{"compound": "a-C54H37Si9 (2.378 g/cc)", "method": "r2SCAN+rVV10", "remark": "a learned potential made the glass", "E [GPa]": 221.368, "⟨CN⟩": 3.724, "bond length averaged over all bonds [angstrom]": 1.639, "ΔE_f [eV per atom]": 0.258, "pressure [GPa]": 15.247}
{"compound": "a-Si77C16H7 (2.175 g/cc)", "method": "r2SCAN+rVV10", "remark": "a learned potential made the glass", "E [GPa]": 113.899, "bond length averaged over all bonds [angstrom]": 2.231, "ΔE_f [eV per atom]": 0.280, "pressure [GPa]": -4.693}
{"compound": "amorphous Si56H44 at 1.968 g/cm³", "method": "r2SCAN+rVV10", "remark": "a learned potential made the glass", "E [GPa]": 65.313, "⟨CN⟩": 3.992, "bond length averaged over all bonds [angstrom]": 2.326, "ΔE_f [eV per atom]": 0.185, "pressure [GPa]": 3.776}
{"compound": "a-C42H39Si19 (1.984 g/cc)", "method": "r2SCAN+rVV10", "remark": "a learned potential made the glass", "E [GPa]": 112, "⟨CN⟩": 4.04, "bond length averaged over all bonds [angstrom]": 1.829, "ΔE_f [eV per atom]": 0.0550, "pressure [GPa]": 0.79}
{"compound": "a-C72H13N8Si7 (3.075 g/cc)", "method": "r2SCAN+rVV10", "remark": "a learned potential made the glass", "E [GPa]": 516.437, "⟨CN⟩": 3.707, "bond length averaged over all bonds [angstrom]": 1.568, "ΔE_f [eV per atom]": 0.387, "pressure [GPa]": 19.681}
{"compound": "a-C68Si23H9 (2.766 g/cc)", "method": "r2SCAN+rVV10", "remark": "a learned potential made the glass", "E [GPa]": 276.235, "⟨CN⟩": 3.637, "bond length averaged over all bonds [angstrom]": 1.722, "ΔE_f [eV per atom]": 0.482, "pressure [GPa]": 8.744}
{"compound": "amorphous Si61H25C14 at 2.013 g/cm³", "method": "r2SCAN+rVV10", "remark": "a learned potential made the glass", "E [GPa]": 81.753, "bond length averaged over all bonds [angstrom]": 2.232, "ΔE_f [eV per atom]": 0.198, "pressure [GPa]": -1.453}
{"compound": "a-C63Si18N14H5 (2.781 g/cc)", "method": "r2SCAN+rVV10", "remark": "a learned potential made the glass", "E [GPa]": 293.045, "⟨CN⟩": 3.388, "bond length averaged over all bonds [angstrom]": 1.611, "ΔE_f [eV per atom]": 0.173, "pressure [GPa]": 6.594}